First-principles data

According to r2SCAN, Ag_{i} in HfO2 glass (averaged over sites, Fermi level at the valence band maximum, referenced to fcc Ag) (remark: the same calculation in HSE06 failed its lab check; a learned potential made the glass) has a formation energy for q = +2 of -1.00 eV, a formation energy for q = +1 of -0.74 eV, a formation energy for q = 0 of 2.89 eV and a formation energy for q = -1 of 6.08 eV.
At the r2SCAN+U level, rhombohedral NpTlNa2Br6 in No. 146 shows a Vzz(Tl) of 4.46 ×10²¹ V/m² and an asymmetry parameter of the electric field gradient at Tl of 0.00.
According to PBEsol, tetragonal ZnMgAg2Pd4 in No. 123 has an incompressibility of 145 GPa.
According to r2SCAN, monoclinic WBiSbO6 in No. 5 has a static k value of 23.2.
According to r2SCAN shifted to the HSE06 gap, trigonal Na4MgS6C6N6 in No. 163 has a n(0) of 1.79, an optical permittivity ε_opt of 3.22, a real refractive index (589 nm) of 1.84, a long-wavelength birefringence of 0.271, an optical anisotropy Δn (589 nm) of 0.301 and an Abbe's number of 24.
According to r2SCAN+rVV10, ZrS(001) on top of NdS2(100) (remark: this method failed a lab check: work of separation) has a work of separation of 0.607 J m⁻².
According to r2SCAN+rVV10, hydrogen bromide phase III in No. 36 has a modulus of rigidity (G) of 5.5 GPa, an elastic modulus of 13.3 GPa, a Poisson coefficient of 0.20, a mass per unit volume of 3.13 g/cm3, a bulk modulus B of 7.4 GPa and a universal anisotropy of 1.5. In experiments on HBr (cubic, Fm-3m), the density is 2.78 g/cm³ (100 K).
At the r2SCAN+SOC level, holes in the valence band of orthorhombic Nb8SrO14 in No. 55 (remark: The undoped crystal's own electrons and holes change the coefficient by 10 μV/K or more up to 10¹⁸ per cm³ at 300 K, up to 10²⁰ at 600 K and up to 10²¹ at 900 K, and the second set's often at heavier doping and lower temperature too. Those values, of which some even have their sign reversed, hang on the gap, and on giving electrons and holes the same relaxation time. r2SCAN usually makes a gap too narrow. HSE06 gives these bands a gap of 0.92 eV) shows a S (300 K, doping 1e+18 cm⁻³) of 676 uV/K, a S (300 K, doping 1e+19 cm⁻³) of 536 uV/K, a S (300 K, doping 1e+20 cm⁻³) of 338 uV/K and a S (300 K, doping 1e+21 cm⁻³) of 142 uV/K.